Calculated properties

[r2SCAN meta-GGA] Zn2SiTe4 (space group I-4): unit cell volume = 416.1 Å³, number of atoms in the cell = 14
[r2SCAN meta-GGA] Ga3Pd4Sm2 (space group Cmce): unit cell volume (Z = 4) = 658.1 Å³
[r2SCAN meta-GGA] NbNi2Pt6 (space group C2/m): cell volume V = 261.9 Å³, number of formula units Z = 2, volume per atom = 14.55 Å³
[mBEEF] Ga2V3HfC2 (space group P3m1): unit-cell volume (8 atoms) = 101.6 Å³
[r2SCAN+rVV10] ZrNCl (zirconium chloronitride) (space group P4/nmm): unit cell volume (Z = 2) = 100.7 Å³, volume per atom = 16.79 Å³
[PW91] Pb3Se2Te (space group P-3m1): volume of the unit cell = 189.8 Å³, number of atoms in the cell = 6, volume per atom = 31.64 Å³
[r2SCAN meta-GGA] ThSrF4 (space group I4/mcm): unit cell volume (Z = 4) = 406.3 Å³
[HSE06 hybrid DFT] Cd4MgO5 (space group I-4): unit cell volume = 305.8 Å³, number of formula units Z = 2, volume per atom = 15.29 Å³
[HSE06 hybrid DFT] rock-salt potassium iodide: cell volume (8 atoms) = 365.7 Å³
[DFT-LDA] MgBeZnTe3 (space group P3m1): unit-cell volume (Z = 1) = 159.5 Å³, volume per atom = 26.59 Å³
[r2SCAN meta-GGA] MgCaN (space group C2/m): unit cell volume = 232.6 Å³, number of atoms in the cell = 12
[r2SCAN meta-GGA] CdLaK2F8 (space group Pmmm): unit cell volume (12 atoms) = 196.7 Å³
[BEEF-vdW] Sb2S3 (diantimony trisulfide) (space group P21/c): cell volume V = 602.1 Å³, number of formula units Z = 4
[r2SCAN meta-GGA] AgKSb2S4 (space group C2): volume of the conventional unit cell (16 atoms) = 441.4 Å³
[HSE06 hybrid DFT] Zr2MgO5 (space group Cmcm): cell volume V (Z = 4) = 428.8 Å³
[MACE-MPA-0 (machine-learned potential)] TiGeO4 (space group I-4m2): volume of the unit cell = 136.9 Å³, number of atoms in the cell = 12
[OFR2] cubic barium zirconium oxide (space group Pm-3m): volume of the unit cell (5 atoms) = 73.36 Å³
[rev-vdW-DF2] VO4 (space group C2/c): unit cell volume = 467.8 Å³, number of atoms in the cell = 40
[PET-OMat-S (machine-learned potential)] orthorhombic nickel monogermanide: conventional cell volume (Z = 4) = 109.1 Å³
[DFT (PBEsol)] RbScTi2O6 (space group I-42m): volume of the unit cell = 223.9 Å³, number of atoms in the cell = 20
[r2SCAN meta-GGA] BaBS3 (space group P21/c): cell volume V (20 atoms) = 544.2 Å³
[r2SCAN+D3] chalcopyrite FeAgSe2 (space group I-42d): volume of the conventional unit cell = 376.6 Å³, number of formula units Z = 4
[r2SCAN+rVV10] AgZr2Si (space group P4/mmm): cell volume = 73.21 Å³, number of formula units Z = 1, volume per atom = 18.30 Å³
[r2SCAN meta-GGA] In5AgY (space group P4/mmm): unit cell volume (Z = 1) = 172.0 Å³
[DFT (PBEsol)] HfSi5C6 (space group R3): volume of the unit cell (hexagonal axes) = 398.9 Å³, number of formula units Z = 3
[r2SCAN meta-GGA] Ta2WAl (space group P4/mmm): conventional cell volume = 67.12 Å³, number of atoms in the cell = 4
[optB88-vdW] SnCdTl2Se4 (space group I-42m): unit-cell volume (Z = 2) = 461.4 Å³
[r2SCAN meta-GGA] CdSi12O24 (space group Cm): cell volume (74 atoms) = 1228 Å³
[r2SCAN meta-GGA] SC16 GaAs (space group Pa-3): cell volume V (Z = 8) = 337.3 Å³
[PET-OMat-S (machine-learned potential)] Ni2AuZn (space group Pmmn): cell volume V = 105.9 Å³, number of atoms in the cell = 8
[PBE+D3(BJ)] SnZrS2Se2 (space group P3m1): unit cell volume = 142.7 Å³, number of atoms in the cell = 6
[optPBE-vdW] Zn3Hg2MgTe6 (space group P3m1): cell volume V = 398.1 Å³, number of formula units Z = 1